First-principles data

r2SCAN run on RbZnInO3 (P21/m) finished: energy above hull = 88 meV/atom, cohesive energy = 3.81 eV/atom, density = 5.26 g/cm³
r2SCAN run on TiSnS2 (P63/mmc) finished: field gradient Vzz (Ti) = -3.41 ×10²¹ V/m², field gradient's asymmetry (Ti) = 0.00, quadrupole coupling size (Ti) = 20.4 MHz, highest NQR line (Ti) = 4.37 MHz, field gradient Vzz (Sn) = 12.1 ×10²¹ V/m², field gradient's asymmetry (Sn) = 0.00